Calculated properties

tetragonal Ba₂Ag₂TeSF₂ (P4mm, no. 99), electrons in the conduction band by HSE06+SOC => thermoelectric power at 600 K and a carrier density of 1e+18 cm⁻³ -451 μV/K, thermoelectric power at 600 K and a carrier density of 1e+19 cm⁻³ -258 μV/K, thermoelectric power at 600 K and a carrier density of 1e+20 cm⁻³ -98 μV/K
alpha-Sn2P2O7 (P21/c), electrons by HSE06+SOC => thermoelectric power at 600 K and a carrier density of 1e+18 cm⁻³ -634 μV/K, thermoelectric power at 600 K and a carrier density of 1e+19 cm⁻³ -436 μV/K, thermoelectric power at 600 K and a carrier density of 1e+20 cm⁻³ -245 μV/K, thermoelectric power at 600 K and a carrier density of 1e+21 cm⁻³ -89 μV/K
β-CdUO₄, electrons in the conduction band by r2SCAN+SOC (remark: The electrons are so heavy that they may hop rather than move in bands, which the calculation assumes) => thermoelectric power at 600 K and a carrier density of 1e+18 cm⁻³ -829 μV/K, thermoelectric power at 600 K and a carrier density of 1e+19 cm⁻³ -631 μV/K, thermoelectric power at 600 K and a carrier density of 1e+20 cm⁻³ -432 μV/K, thermoelectric power at 600 K and a carrier density of 1e+21 cm⁻³ -232 μV/K
B-type Sc2O3 (C2/m), electrons by r2SCAN+SOC => thermoelectric power at 600 K and a carrier density of 1e+18 cm⁻³ -737 μV/K, thermoelectric power at 600 K and a carrier density of 1e+19 cm⁻³ -539 μV/K, thermoelectric power at 600 K and a carrier density of 1e+20 cm⁻³ -343 μV/K, thermoelectric power at 600 K and a carrier density of 1e+21 cm⁻³ -163 μV/K